First-principles data

formula & symmetry & theory & remark & result \\
\hline
Sr2CrPbO6 & Fm-3m & r2SCAN & - & volume of the conventional unit cell 522.5 Å³; number of formula units Z 4 \\
LiLaMgAg & F-43m & r2SCAN & - & volume of the conventional unit cell 381.4 Å³; number of formula units Z 4 \\
Ga3Al2P4Sb & #44 & r2SCAN & - & volume of the conventional unit cell 438.9 Å³; number of formula units Z 2 \\
ScRuCo2C & #123 & HSE06 & doubtful & volume of the conventional unit cell (5 atoms) 60.61 Å³ \\
Ba3SnO4 & #38 & SCAN & - & volume of the conventional unit cell (16 atoms) 321.8 Å³ \\
MgSnSi2O6 & #146 & SevenNet-l3i5+D3(BJ) (machine-learned potential) & - & volume of the conventional unit cell (hexagonal axes) 376.4 Å³; number of atoms in the cell 30; volume per atom 12.55 Å³ \\
Ba3Ho2P4S16 & #60 & revPBE+D3 & - & volume of the conventional unit cell 2373 Å³; number of formula units Z 4 \\
Ni8Zn & #139 & r2SCAN & - & volume of the conventional unit cell 193.1 Å³; number of formula units Z 2 \\
rocksaline MgMoN2 & - & SevenNet-0 (machine-learned potential) & - & volume of the conventional unit cell 78.94 Å³; number of formula units Z 2 \\
Li2TeF6 & #157 & r2SCAN & - & volume of the conventional unit cell 102.3 Å³; number of atoms in the cell 9; volume per atom 11.37 Å³ \\
BaPdCuGa & #160 & SevenNet-0 (machine-learned potential) & - & volume of the conventional unit cell (hexagonal axes) 284.3 Å³; number of atoms in the cell 12 \\
Na3VNF5 & #2 & r²SCAN+U & - & volume of the conventional unit cell (20 atoms) 267.4 Å³ \\
NiPtAl2 & P4/mmm & AM05 & - & volume of the conventional unit cell (4 atoms) 52.44 Å³ \\
NaCu3Se2 & #13 & HSE06 & - & volume of the conventional unit cell 250.4 Å³; number of formula units Z 2 \\
Ca2BiTaO6 & #87 & PBEsol & - & volume of the conventional unit cell 282.5 Å³; number of formula units Z 2; volume per atom 14.13 Å³ \\
Sc4SbSe2S & #10 & r2SCAN & - & volume of the conventional unit cell 168.0 Å³; number of formula units Z 1 \\
Mg2Zn2SSe3 & #156 & r2SCAN & - & volume of the conventional unit cell 189.1 Å³; number of formula units Z 1; volume per atom 23.64 Å³ \\
Ag2RhSiSe5 & P21/m & r²SCAN+rVV10 & - & volume of the conventional unit cell 816.8 Å³; number of formula units Z 4; volume per atom 22.69 Å³ \\
IrCu6 & #69 & r2SCAN & - & volume of the conventional unit cell 341.4 Å³; number of formula units Z 4 \\
CaMgAuIn & #36 & r2SCAN & - & volume of the conventional unit cell 374.7 Å³; number of formula units Z 4; volume per atom 23.42 Å³ \\
Ag2GeS3 & Cmc21 & PBE+D3 & - & volume of the conventional unit cell 526.3 Å³; number of atoms in the cell 24 \\
Zr3NbC4 & R-3m & revTPSS & - & volume of the conventional unit cell (hexagonal axes, Z = 3) 298.8 Å³ \\
YSc4Ir5 & #123 & BEEF-vdW & - & volume of the conventional unit cell 175.5 Å³; number of formula units Z 1 \\
Ga4PAs2Sb & #111 & PBEsol & - & volume of the conventional unit cell 187.0 Å³; number of formula units Z 1 \\